Calculated properties

At the r2SCAN meta-GGA level, PdAl3 [Pnma] shows a nearest neighbours (Pd–Al) of 2.53 Å.